r2SCAN+rVV10 gives FeMnNiTe₃ (space group P2₁/m) a magnetic moment of 0.00 μ_B/atom.

r2SCAN+rVV10 predicts that a small hole polaron in tritin tetraoxide (Sn₃O₄) (space group P2₁/c) (remark: no self-trapped carrier was found) has a trapping energy E_trap of 0.00 eV.

r2SCAN predicts that Nb₂MnN₃ (space group P6₃/mmc) has an E_form of -1.07 eV/atom.

r2SCAN gives Sc₆SbS₄ (space group Cmcm) a CIELAB lightness L* of 77, a redness (a*) of -1, a CIELAB b* (+ yellow, − blue) of 23 and a colour coordinate C* (CIELAB) of 23.